{"compound": "Pd5Au4Bi", "space_group": "P4/mmm", "system": "(110) surface, 4.7 Å film", "method": "DFT (PBEsol)", "theoretical E_g [eV]": 0.00}
{"compound": "CaMgGe2O6", "space_group": "C2/c", "system": "interstitial H, in the growth that favours it most", "method": "r2SCAN with HSE06 band edges", "defect formation energy E^f for a mid-gap Fermi level [eV]": 0.45}
{"compound": "Ga3IrSc3", "space_group": "C2/m, No. 12", "system": "Hg-on-Ga substitution (next to 1 Ga and 3 Ir), 1 in every 18 substituted", "method": "hybrid DFT (HSE06)", "ΔE_sub [eV]": 1.31}
{"compound": "LiNbO3-type ZnPbO3", "space_group": "R3c, No. 161", "system": "temperature: 600 K", "method": "DFT (r2SCAN)", "lattice thermal conductivity along the a axis [W/(m K)]": 2.8, "lattice contribution to the b-axis thermal conductivity [W/(m K)]": 2.8, "lattice thermal conductivity κ_l in the c direction [W/(m K)]": 2.6}